Simulation summary

Calculations on NbMn6Os3 (R32) with r2SCAN yield a mean atomic volume of 15.4 A^3/atom.
With r2SCAN, we obtain for RbZn(HSeO3)2Br (P2/c) a mean atomic volume of 16.3 A^3/atom.
Calculations on Mg6Mo2O9 (P-31m) with r²SCAN+U yield a mean atomic volume of 10.2 A^3/atom.
With PBEsol, we obtain for Ga3B4P7 (I-4m2) (at 1.5 GPa) a mean atomic volume of 14.7 A^3/atom.
With PET-MAD-S 1.6 (machine-learned potential), we obtain for ordered Hg0.2Zn0.8Te (R3m) a mean atomic volume of 29.8 A^3/atom.
Calculations on Cu2CdGeSe2Te2 (Fmm2) (ε_[100] = -0.8%, uniaxial) with PBEsol yield a mean atomic volume of 25.2 A^3/atom.
Calculations on Cu2ScInO4 (R-3m) with HSE06 yield a mean atomic volume of 13.2 A^3/atom.
With revPBE+D3, we obtain for B6P (boron subphosphide) (R-3m) a mean atomic volume of 8.5 A^3/atom.
With PBEsol, we obtain for Sc4Ti4SiGe3 (I4mm) a mean atomic volume of 17.9 A^3/atom.
With r2SCAN, we obtain for KNa2BN2 (I4/mmm) a mean atomic volume of 15.1 A^3/atom.
Calculations on BaMnAsF (P4/nmm) with r2SCAN yield a mean atomic volume of 21.9 A^3/atom.
With r2SCAN, we obtain for Ru2ZnB (Cmcm) a mean atomic volume of 11.8 A^3/atom.